At the RPBE level, half-Heusler LaPdBi shows an elastic constant C$_{33}$ of 110 GPa, an elastic constant C$_{44}$ of 26.4 GPa and an elastic constant C$_{66}$ of 26.4 GPa.

According to r2SCAN, Mn$_3$Al$_2$Sn$_5$Si$_4$ (space group P4/mmm, no. 123) has a formation energy per atom of -0.07 eV per atom.